{"compound": "C40 VSi2", "space_group": "P6222", "method": "PBEsol", "conventional cell volume [Å³]": 112.0, "number of atoms in the cell": 9}